At the r²SCAN+rVV10 level, Fm-3m Mg2Ge(110) on Pm-3m Sr3BiN(110) shows a work of separation of 0.60 J/m², a shortest distance across of 2.79 Å and an interface dipole of 2.11 eV.

At the r²SCAN+rVV10 level, a monoclinic MoO2(10-1)/PtSi(011) junction shows a work of separation of 1.60 J/m², a shortest distance across of 1.65 Å and a contact potential of -0.21 eV.

According to r²SCAN+rVV10, a Ca(111)/KLaTe2(0001) junction, fit 2 (remark: this method failed a lab check: work of separation) has a work of separation of 0.150 J/m².

At the r²SCAN+rVV10 level, a TaSi2(0001)/Y2SiO5(11-1) junction (remark: this method failed a lab check: work of separation) shows a work of separation of 1.32 J/m².

At the r²SCAN+rVV10 level, a PdAs2(100)/AlWO4(20-1) junction (remark: this method failed a lab check: work of separation) shows a work of separation of 0.776 J/m².

According to r²SCAN+rVV10, Pbcn FeAl3Si2(110) on P4mm PbTiO3(100) (remark: this method failed a lab check: work of separation) has a work of separation of 1.72 J/m².

At the r²SCAN+rVV10 level, P63/mmc Al5C3N(0001) on P-3m1 SrZn2As2(0001) shows a work of separation of 0.741 J/m², a shortest distance across of 2.35 Å and an interface dipole of -1.08 eV.

At the r²SCAN+rVV10 level, an In(110)/Pt2Si(101) junction, fit 3 shows a work of separation of 2.19 J/m², a shortest distance across of 2.69 Å and a contact potential of -0.853 eV.

According to r²SCAN+rVV10, Pm-3m VRh3(100) on F-43m AlAs(100) (remark: this method failed a lab check: work of separation) has a work of separation of 3.50 J/m².

At the r²SCAN+rVV10 level, an InGaO3(11-20)/InN(11-20) junction shows a work of separation of 2.73 J/m², a shortest distance across of 1.92 Å and an interface dipole of -0.10 eV.

According to r²SCAN+rVV10, I41/a NbO2(121) on Immm CsS(010) has a work of separation of 1.12 J/m², a shortest distance across of 2.29 Å and an interface dipole of 1.62 eV.

According to r²SCAN+rVV10, F-43m GaSb(110) on F-43m TiNiSn(110) has a work of separation of 2.57 J/m², a shortest distance across of 2.48 Å and an interface dipole of -0.27 eV.